| crystal | space group | case | theory | electronic heat capacity coefficient γ [mJ/(mol K²)] |
|---|---|---|---|---|
| HfTaNb2C2 | P3m1 | - | PBEsol+DMFT | 9.888 |
| CoLuBN | P4/nmm | fixed YCoBN cell | PBEsol+DMFT | 3.052 |
| Co2YGe2 | P4/nmm | (100) slab, thickness t = 4.0 Å | PBEsol+DMFT | 13.210 |
| barium vanadium sulfide (BaVS3) | Pm-3m | - | PBEsol+DMFT | 8.660 |
| ZrRuFeSn | P-43m | - | PBEsol+DMFT | 2.200 |
| GaNiCoHf | F-43m | - | PBEsol+DMFT | 13.764 |
| Cu3Ti3S8 | R-3m | - | PBEsol+DMFT | 12.95 |
| FeCr4 | I4/m | - | PBEsol+DMFT | 31.080 |